Compound; Symmetry; Theory; Result
Hf2TaS5Te; No. 156; r2SCAN+rVV10; "unit cell volume 202.6 Å³; number of atoms in the cell 9"
K4Cu2PSb; No. 38; DFT (PBEsol); "unit cell volume 459.4 Å³; number of formula units Z 2"
Ba2Sr2Ir2O9; P-3m1; MACE-MPA-0 (machine-learned potential); "unit cell volume 250.2 Å³; number of atoms in the cell 15"
ScAlO3; P63/mmc; hybrid DFT (HSE06); "unit cell volume 103.1 Å³; number of atoms in the cell 10"
MnSn2I6; No. 162; optB88-vdW; "unit cell volume 352.7 Å³; number of formula units Z 1"
BaPbMo2O8; No. 82; MACE-MPA-0 (machine-learned potential); "unit cell volume 398.8 Å³; number of formula units Z 2"
IrTeI; C2/m; r2SCAN+D4; unit cell volume (12 atoms) 339.7 Å³
yttrium antimonide; No. 216; PET-OMat-S (machine-learned potential); unit cell volume (Z = 4) 336.7 Å³
RuVTe; No. 216; DFT (r2SCAN); unit cell volume (Z = 4) 221.0 Å³
Zr5WC3; No. 156; MACE-MPA-0 (machine-learned potential); unit cell volume (Z = 1) 145.6 Å³
Ti4C2Te3Se; No. 38; rev-vdW-DF2; "unit cell volume 436.5 Å³; number of formula units Z 2"
Ge3Sc2Se2Te4; No. 160; rev-vdW-DF2; unit cell volume (hexagonal axes, Z = 3) 880.9 Å³
Pb5Se4Te; No. 71; DFT (r2SCAN); "unit cell volume 611.4 Å³; number of formula units Z 2"
LaNiO2; No. 123; vdW-DF-cx; "unit cell volume 51.16 Å³; number of atoms in the cell 4"
tantalum pentoxide; No. 65; DFT (PBE); unit cell volume (14 atoms) 197.4 Å³
Sc2CF2; No. 164; hybrid DFT (HSE06); "unit cell volume 66.05 Å³; number of formula units Z 1; volume per atom 13.21 Å³"
AlIn3As4; No. 215; DFT (PBE); "unit cell volume 222.1 Å³; number of formula units Z 1"
indium nitride; -; HSEsol; unit cell volume (Z = 2) 60.40 Å³
LaO(O2); No. 63; hybrid DFT (HSE06); unit cell volume (Z = 4) 215.8 Å³
BaRhH8; Fm-3m; DFT (r2SCAN); "unit cell volume 357.2 Å³; number of formula units Z 4"
CdVO2S; No. 123; MACE-MPA-0 (machine-learned potential); "unit cell volume 77.99 Å³; number of atoms in the cell 5"
praseodymium nitride; No. 225; DFT (r2SCAN); "unit cell volume 129.0 Å³; number of formula units Z 4; volume per atom 16.12 Å³"
FeCo; No. 129; DFT (r2SCAN); unit cell volume (Z = 6) 136.9 Å³
manganese tungstate; No. 216; r2SCAN+U; unit cell volume (Z = 4) 668.9 Å³
K2CaSn2S4; C2/m; DFT (r2SCAN); unit cell volume (18 atoms) 556.2 Å³
Mg3CdTe4; No. 215; PET-OMat-S (machine-learned potential); "unit cell volume 280.0 Å³; number of formula units Z 1"
Ca6Mg2CN; No. 123; CHGNet 0.3.0 (machine-learned potential); unit cell volume (10 atoms) 258.5 Å³
PdCuAl2; No. 225; DFT (r2SCAN); unit cell volume (16 atoms) 217.4 Å³
FeGa; No. 194; DFT (r2SCAN); unit cell volume (4 atoms) 52.76 Å³
CaPtFeSi2; No. 119; DFT (LDA); "unit cell volume 154.8 Å³; number of atoms in the cell 10"
CdGeTeO6; No. 149; SevenNet-l3i5+D3(BJ) (machine-learned potential); "unit cell volume (9 atoms) 110.1 Å³; volume per atom 12.24 Å³"
YZn3Ga2; C2/m; DFT (r2SCAN); "unit cell volume 422.2 Å³; number of atoms in the cell 24"